First-principles data

| Formula | Space group | Functional | Formation energy [eV/atom] |
|---|---|---|---|
| CLa2O7Si | P-1, no. 2 | r²SCAN | -3.09 |